Computed values

LiOsO4 (P2/c) was studied in DFT (r2SCAN), where its real permittivity ε′ at 633 nm equals 4.9 and its imaginary part of the relative permittivity at 633 nm equals 0.15.

hexagonal MnTiB (P-62m) was studied in DFT (r2SCAN), where its real permittivity ε′ at 633 nm equals 1.5 and its imaginary part of the relative permittivity at 633 nm equals 24.

hexagonal CuEuP (P6_3/mmc) was studied in DFT (r2SCAN), where its real permittivity ε′ at 633 nm equals 14 and its imaginary part of the relative permittivity at 633 nm equals 7.6.

Within DFT (r2SCAN), Hf3Ag2 (I4/mmm) is found to have a real permittivity ε′ at 633 nm of 3.4 and an imaginary part of the relative permittivity at 633 nm of 24.

Within DFT (r2SCAN), orthorhombic Al16Pt9Ba2 (Immm) is found to have a real permittivity ε′ at 633 nm of -5.7 and an imaginary part of the relative permittivity at 633 nm of 12.

Within DFT (r2SCAN), orthorhombic AgScSi (Pnma) is found to have a real permittivity ε′ at 633 nm of 3.3 and an imaginary part of the relative permittivity at 633 nm of 27.

Within DFT (r2SCAN), tetragonal InZnIr2 (P4/mmm) is found to have a real permittivity ε′ at 633 nm of 1.0 and an imaginary part of the relative permittivity at 633 nm of 17.

Within DFT (r2SCAN), tetragonal Al3Au4MgBa2 (P-4m2) is found to have a real permittivity ε′ at 633 nm of -9.3 and an imaginary part of the relative permittivity at 633 nm of 16.